TM run on tetragonal CoRhSr₂Si₂ [#115], +3.6% biaxial strain in (001), no Poisson relaxation finished: electronic DOS in a window of about ±0.2 eV centered on the Fermi energy = 0.683 states/eV per atom
hybrid DFT (HSE06) run on delafossite AgRhO2 [R-3m], Ag on Rh's site finished: (+/-) charge transition level above the VBM = 0.31 eV, (+/-) charge transition level below the CBM = 1.80 eV, (-/2-) charge transition level above the VBM = 2.00 eV, (-/2-) charge transition level below the CBM = 0.10 eV
DFT (r2SCAN) run on InGaAlSb3 [Cm] finished: hole effective mass m_h* harmonically averaged over directions = 0.104 m_0, Voigt–Reuss–Hill shear modulus = 29.29 GPa, E_VRH = 73.71 GPa, Poisson's ratio ν_H in the Hill approximation = 0.258, calculated Vickers hardness (empirical relation) = 4.423 GPa
DFT (r2SCAN) run on tetragonal V₂La₃N₆ [#139] finished: Δ_SC = 0.34 meV, relative variation of the superconducting energy gap Δ = 62 %, London magnetic penetration depth = 93 nm, coherence length in the superconducting state = 140 nm, phonon-enhanced Sommerfeld coefficient = 13 mJ/(K² mol of formula units), spin-summed density of states at the Fermi energy = 0.32 per eV per atom
DFT (r2SCAN) run on monoclinic Pt₆La₂Sb [#12] finished: bulk modulus B = 149 GPa
DFT-LDA run on Sc2C [P-3m1] finished: electronic DOS in a window of about ±0.2 eV centered on the Fermi energy = 0.937 states/eV per atom, ⟨v_F⟩ = 2.137 10⁵ m/s
DFT (r2SCAN) run on tetragonal IrCo₂MgC [#123] finished: absorption cross section per unit volume of a small sphere in water from 400 to 700 nm = 18 μm²/μm³, absorption cross section per unit volume of a small sphere in water from 700 to 1350 nm = 3.9 μm²/μm³
DFT (r2SCAN) run on orthorhombic Sn₆PrLa [#38] finished: bulk modulus B = 57 GPa